Crystal	Space group	Functional	Remark	Result
RuBaO4	P2_1/c, #14	r2SCAN shifted to the HSE06 gap	-	calculated onset above band gap 0.03 eV; onset of direct absorption at 10 per μm 2.79 eV; direct absorption at 589 nm 0.00 per μm; efficiency of an ideal solar cell 0.5 μm thick by direct absorption 11.5 %
alpha-PdCl2	Pnnm	r2SCAN+rVV10 shifted to the HSE06 gap	-	calculated onset above band gap 0.51 eV; onset of direct absorption at 10 per μm 3.02 eV; direct absorption at 589 nm 0.00 per μm; efficiency of an ideal solar cell 0.5 μm thick by direct absorption 5.1 %
Cs2CoPt2Se4	Fmmm	r2SCAN+rVV10 shifted to the HSE06 gap	-	calculated onset above band gap 0.13 eV; onset of direct absorption at 10 per μm 2.62 eV; direct absorption at 589 nm 2.1 per μm; efficiency of an ideal solar cell 0.5 μm thick by direct absorption 20.5 %
SnInAgSe4	I-4, #82	r2SCAN+rVV10 shifted to the HSE06 gap	-	calculated onset above band gap 0.04 eV; onset of direct absorption at 10 per μm 2.52 eV; direct absorption at 589 nm 5.7 per μm; efficiency of an ideal solar cell 0.5 μm thick by direct absorption 29.3 %
Pb3Te2Cl2	C2/m, #12	r2SCAN+rVV10 shifted to the HSE06 gap	-	calculated onset above band gap 0.25 eV; onset of direct absorption at 10 per μm 2.18 eV; efficiency of an ideal solar cell 0.5 μm thick by direct absorption 24.8 %
PdZnF5	C2/c, #15	r2SCAN shifted to the HSE06 gap	-	calculated onset above band gap 0.09 eV; onset of direct absorption at 10 per μm 3.01 eV; direct absorption at 589 nm 0.00 per μm; efficiency of an ideal solar cell 0.5 μm thick by direct absorption 4.3 %
HoDyGeCl2	P3m1, #156	r2SCAN+rVV10 shifted to the HSE06 gap	4f levels left out	calculated onset above band gap 0.54 eV; onset of direct absorption at 10 per μm 0.96 eV; direct absorption at 589 nm 38 per μm; efficiency of an ideal solar cell 0.5 μm thick by direct absorption 5.6 %
CmMnSbO	P4/nmm, #129	r2SCAN shifted to the HSE06 gap	-	calculated onset above band gap 0.40 eV; onset of direct absorption at 10 per μm 2.21 eV; direct absorption at 589 nm 6.3 per μm; efficiency of an ideal solar cell 0.5 μm thick by direct absorption 20.7 %
In2ZrSe3	P21/m	r2SCAN+rVV10 shifted to the HSE06 gap	-	calculated onset above band gap 0.15 eV; onset of direct absorption at 10 per μm 1.70 eV; direct absorption at 589 nm 46 per μm; efficiency of an ideal solar cell 0.5 μm thick by direct absorption 7.3 %
Tl6Se2S	C2/m, #12	r2SCAN+rVV10 shifted to the HSE06 gap	-	calculated onset above band gap 0.60 eV; onset of direct absorption at 10 per μm 1.63 eV; direct absorption at 589 nm 27 per μm; efficiency of an ideal solar cell 0.5 μm thick by direct absorption 15.4 %
GaCuO2	Pna2_1, #33	r2SCAN shifted to the HSE06 gap	-	calculated onset above band gap 0.26 eV; onset of direct absorption at 10 per μm 2.32 eV; direct absorption at 589 nm 5.1 per μm; efficiency of an ideal solar cell 0.5 μm thick by direct absorption 22.2 %
Ag2CaBa2S4	C2/m, #12	r2SCAN+rVV10 shifted to the HSE06 gap	-	calculated onset above band gap 0.24 eV; onset of direct absorption at 10 per μm 3.72 eV; direct absorption at 589 nm 0.00 per μm; efficiency of an ideal solar cell 0.5 μm thick by direct absorption 9.9 %
HgMnSe2	P3m1	r2SCAN+rVV10 shifted to the HSE06 gap	-	calculated onset above band gap 0.45 eV; onset of direct absorption at 10 per μm 0.74 eV; direct absorption at 589 nm 47 per μm; efficiency of an ideal solar cell 0.5 μm thick by direct absorption 0.1 %
Sc2S2IBr	Pmm2, #25	r2SCAN+rVV10 shifted to the HSE06 gap	-	calculated onset above band gap 0.17 eV; onset of direct absorption at 10 per μm 3.33 eV; direct absorption at 589 nm 0.00 per μm; efficiency of an ideal solar cell 0.5 μm thick by direct absorption 6.1 %
MoBaON2	C222_1, #20	r2SCAN shifted to the HSE06 gap	-	calculated onset above band gap 0.23 eV; onset of direct absorption at 10 per μm 2.71 eV; direct absorption at 589 nm 1.1 per μm; efficiency of an ideal solar cell 0.5 μm thick by direct absorption 18.9 %
CuInSb2Se5	Cmc21	r2SCAN+rVV10 shifted to the HSE06 gap	-	calculated onset above band gap 0.41 eV; onset of direct absorption at 10 per μm 1.83 eV; direct absorption at 589 nm 30 per μm; efficiency of an ideal solar cell 0.5 μm thick by direct absorption 20.4 %
SrFrSb	P4/nmm, #129	r2SCAN+rVV10 shifted to the HSE06 gap	-	calculated onset above band gap 0.45 eV; onset of direct absorption at 10 per μm 2.25 eV; direct absorption at 589 nm 1.3 per μm; efficiency of an ideal solar cell 0.5 μm thick by direct absorption 15.9 %
MnAgF6	I4/mmm, #139	r2SCAN+U shifted to the HSE06 gap	-	calculated onset above band gap 0.28 eV; onset of direct absorption at 10 per μm 2.68 eV; direct absorption at 589 nm 0.00 per μm; efficiency of an ideal solar cell 0.5 μm thick by direct absorption 15.5 %
RuAgLi2F8	Cmmm, #65	r2SCAN shifted to the HSE06 gap	-	calculated onset above band gap 0.00 eV; onset of direct absorption at 10 per μm 1.35 eV; efficiency of an ideal solar cell 0.5 μm thick by direct absorption 31.2 %
Sn2PaCs3S6	C2/m, #12	r2SCAN+rVV10 shifted to the HSE06 gap	-	calculated onset above band gap 0.59 eV; onset of direct absorption at 10 per μm 3.16 eV; direct absorption at 589 nm 0.00 per μm; efficiency of an ideal solar cell 0.5 μm thick by direct absorption 8.7 %
SrMn2P2	I4/mmm	r2SCAN shifted to the HSE06 gap	-	calculated onset above band gap 0.23 eV; onset of direct absorption at 10 per μm 1.66 eV; direct absorption at 589 nm 20 per μm; efficiency of an ideal solar cell 0.5 μm thick by direct absorption 25.6 %
RhICl2	C2/m, #12	r2SCAN+rVV10 shifted to the HSE06 gap	-	calculated onset above band gap 0.39 eV; onset of direct absorption at 10 per μm 2.84 eV; direct absorption at 589 nm 0.00 per μm; efficiency of an ideal solar cell 0.5 μm thick by direct absorption 10.8 %
CrSCl	Pmmn, #59	r2SCAN+rVV10 shifted to the HSE06 gap	-	calculated onset above band gap 0.00 eV; onset of direct absorption at 10 per μm 2.12 eV; efficiency of an ideal solar cell 0.5 μm thick by direct absorption 25.1 %
RbZnAlAs2	Cmme	r2SCAN+rVV10 shifted to the HSE06 gap	-	calculated onset above band gap 0.80 eV; onset of direct absorption at 10 per μm 2.83 eV; direct absorption at 589 nm 0.24 per μm; efficiency of an ideal solar cell 0.5 μm thick by direct absorption 11.3 %
C28H26N2Te2	P-1, #2	r2SCAN+rVV10 shifted to the HSE06 gap	-	calculated onset above band gap 0.00 eV; onset of direct absorption at 10 per μm 2.27 eV; efficiency of an ideal solar cell 0.5 μm thick by direct absorption 23.7 %
PbLi2O3	C2/c, #15	r2SCAN shifted to the HSE06 gap	-	calculated onset above band gap 0.55 eV; onset of direct absorption at 10 per μm 3.21 eV; direct absorption at 589 nm 0.00 per μm; efficiency of an ideal solar cell 0.5 μm thick by direct absorption 5.5 %
RbTl(SeH)2	I4/m	r2SCAN+rVV10 shifted to the HSE06 gap	-	calculated onset above band gap 0.43 eV; onset of direct absorption at 10 per μm 3.34 eV; direct absorption at 589 nm 0.00 per μm; efficiency of an ideal solar cell 0.5 μm thick by direct absorption 7.9 %
K5RbAs2	P3m1, #156	r2SCAN+rVV10 shifted to the HSE06 gap	-	calculated onset above band gap 0.20 eV; onset of direct absorption at 10 per μm 1.84 eV; direct absorption at 589 nm 22 per μm; efficiency of an ideal solar cell 0.5 μm thick by direct absorption 19.0 %
CaSc2Se4	P2/m	r2SCAN+rVV10 shifted to the HSE06 gap	-	calculated onset above band gap 1.11 eV; onset of direct absorption at 10 per μm 2.88 eV; direct absorption at 589 nm 0.083 per μm; efficiency of an ideal solar cell 0.5 μm thick by direct absorption 6.8 %
TaLaON2	P2_1/c, #14	r2SCAN shifted to the HSE06 gap	-	calculated onset above band gap 0.38 eV; onset of direct absorption at 10 per μm 2.94 eV; direct absorption at 589 nm 0.00 per μm; efficiency of an ideal solar cell 0.5 μm thick by direct absorption 8.6 %
BaLi2GeTeSe3	Cm, #8	r2SCAN+rVV10 shifted to the HSE06 gap	-	calculated onset above band gap 1.09 eV; onset of direct absorption at 10 per μm 3.38 eV; direct absorption at 589 nm 0.058 per μm; efficiency of an ideal solar cell 0.5 μm thick by direct absorption 6.5 %
CdK2Cs2As2	R-3m, #166	r2SCAN+rVV10 shifted to the HSE06 gap	-	calculated onset above band gap 0.85 eV; onset of direct absorption at 10 per μm 2.34 eV; direct absorption at 589 nm 2.4 per μm; efficiency of an ideal solar cell 0.5 μm thick by direct absorption 13.2 %